PBEsol run on MnNiP (space group #129) finished: V/N = 11.0 Å^3/atom
r²SCAN+rVV10 run on amorphous Si54Ba38Y8 oxynitride with 44% N (remark: a learned potential made the glass) finished: density = 4.308 g/cm³, Young's modulus = 76.611 GPa, avg. CN of cations = 5.358, average bond length = 2.330 Å, formation energy relative to the pure elements = -2.335 eV per atom
r²SCAN+rVV10 run on NiHfSnS3 (space group Cmcm) finished: Bader volume averaged over Ni sites = 11.5 Å³, Bader volume averaged over Hf sites = 12.0 Å³, Bader volume averaged over Sn sites = 23.4 Å³, Bader volume averaged over S sites = 23.3 Å³
r²SCAN+rVV10 run on RbGeO (space group #139) finished: V/N = 25.8 Å^3/atom
r2SCAN run on YPd5Au2 (space group #55) finished: CIE 1976 lightness = 79, CIE a* = 3, b* (CIELAB color) = 5, chroma C* = 5
r²SCAN+D3(BJ) run on ZrPtS2Se2 (space group #156), fixed TiPtS2Se2 cell finished: wavenumber of the lowest-lying optical phonon at the Brillouin zone centre (negative if imaginary) = 34.35 cm^-1
r²SCAN+rVV10 run on C10H5ClO3 (space group #2) finished: principal EFG component Vzz at the Cl site = 36.4 ×10²¹ V/m², quadrupole asymmetry parameter for chlorine = 0.14, unsigned quadrupole coupling constant (QCC) of Cl = 71.9 MHz, highest NQR transition frequency for Cl = 36.1 MHz
r2SCAN run on KCu7CdO2(SeO3)2Cl9 (space group #12) finished: net spin moment = 0.00 μ_B/atom